[DFT-r2SCAN] CaPd2Zn2 (I4/mmm), (100) surface, 6.1 Å film: WF = 3.85 eV
[r2SCAN+SOC] Ca3RhCu (001) surface (Pmmn), 19.4 Å thick: WF = 3.27 eV
[DFT-r2SCAN] W4Si3 (I-43d), (110) surface: WF = 4.55 eV
[DFT-r2SCAN] LaAu3Si2 (C2/m), (001) surface: WF = 4.60 eV
[r2SCAN+SOC] Pt2Sn3 (10-11) surface (R-3c), 8.3 Å thick: WF = 4.44 eV
[DFT-r2SCAN] CoNi2 (015) surface (Immm): WF = 4.71 eV
[DFT-r2SCAN] BaRh2 (100) surface (Fd-3m), terminated by 2 Rh, with Ba beneath: WF = 3.26 eV
[DFT-r2SCAN] CaRh2Ge2 (001) surface (I4/mmm), Ge-terminated, with 2 Rh beneath: WF = 4.67 eV
[DFT-r2SCAN] ScNiGa2 (Cmcm), (001) surface, 6.4 Å film: WF = 4.24 eV
[DFT-r2SCAN] FeGa5 (001) surface (I4/mcm), Ga-terminated, with 2 Ga beneath: WF = 4.43 eV
[r2SCAN+rVV10] D022 niobium trialuminide (101) surface: WF = 4.48 eV
[DFT-r2SCAN] Sr2Zn4AlSi3 (100) surface (P-4m2), SrZn2Si2-terminated, with SrZn2AlSi beneath: WF = 3.64 eV
[r2SCAN+rVV10] KEuCu2Te4 (P4mm), (001) surface, ending in K over Te: WF = 1.65 eV
[DFT-r2SCAN] CaPd3O4 (110) surface (Pm-3n), terminated by a half layer of CaO2, with Pd beneath: WF = 4.29 eV
[DFT-r2SCAN] C15 HfFe2 (111) surface (Fd-3m), Hf-terminated, with Fe beneath: WF = 3.81 eV
[DFT-PBEsol] Ta2AlC MAX phase (11-20) surface, 7.7 Å thick: WF = 3.83 eV
[TM] Fe5Rh, (100)-oriented film, thickness ~13 Å, Os replacing the outermost Fe atoms: WF = 5.24 eV
[DFT-r2SCAN] LiPb3 (110) surface (I4/mmm): WF = 3.64 eV
[vdW-DF-cx] Ba2Pb (001) surface (Pnma), 21.2 Å thick: WF = 2.86 eV
[DFT-r2SCAN] Ni2Ga (10-10) surface (P63/mmc), terminated by a half layer of Ni, with NiGa beneath: WF = 4.74 eV
[DFT-r2SCAN] Pt11In5 (001) surface (P2/m): WF = 4.60 eV
[DFT-r2SCAN] Ir4ZnB3 (Pmmm), (010) surface, ending in Ir2ZnB2 over Ir2B: WF = 4.68 eV
[DFT-PBEsol] gamma-titanium monoaluminide (101) surface: WF = 4.36 eV
[DFT-r2SCAN] hcp rhenium (10-10) surface, Re-terminated, with Re beneath: WF = 4.70 eV [observed: work function 5.1 eV ((10-10) face, textured ribbon)]